AuInTe2 (space group I-42d) was studied in r²SCAN+rVV10, where its unit cell volume (16 atoms) equals 524.3 Å³ and its volume per atom equals 32.77 Å³.

Within DFT-PBEsol, Al$_2$Ga$_5$PAs$_6$ (space group R3m) is found to have a unit cell volume (hexagonal axes, 42 atoms) of 938.2 Å³ and a volume per atom of 22.34 Å³.

Zn$_2$Hg$_2$MgS$_5$ (space group Imm2) was studied in PBEsol+D3(BJ), where its unit cell volume equals 439.1 Å³ and its number of formula units Z equals 2.

Within DFT-PBE, Ni2InAs (space group Pmn21) is found to have a unit cell volume of 123.6 Å³ and a number of atoms in the cell of 8.

Within DFT-PBEsol, CoRhAl (space group P3m1) is found to have a unit cell volume of 77.71 Å³, a number of formula units Z of 2 and a volume per atom of 12.95 Å³.

Within DFT-r2SCAN, InRuLa$_3$ (space group P6$_3$/mmc) is found to have a unit cell volume (10 atoms) of 301.3 Å³.

Within DFT-r2SCAN, Fe$_4$MnB$_2$P (space group I4/mcm) is found to have a unit cell volume of 312.0 Å³ and a number of formula units Z of 4.

Within r²SCAN+rVV10, Ni$_7$MnAg$_2$Ca$_2$ (space group Pm) is found to have a unit cell volume (12 atoms) of 169.4 Å³.

Within r²SCAN+U+rVV10, CrFeRb$_2$Br$_6$ (space group Cc) is found to have a unit cell volume (Z = 4) of 1190 Å³.

RbH$_8$GaN$_4$ (space group P4/n) was studied in SevenNet-l3i5+D3(BJ) (machine-learned potential), where its unit cell volume equals 287.5 Å³ and its number of atoms in the cell equals 28.

Within DFT-r2SCAN, LiB$_5$C$_{27}$N$_4$ (space group Pmm2) is found to have a unit cell volume of 351.9 Å³ and a number of formula units Z of 1.

Mn3GaB (space group Pm-3m) was studied in DFT-r2SCAN, where its unit cell volume equals 65.35 Å³ and its number of formula units Z equals 1.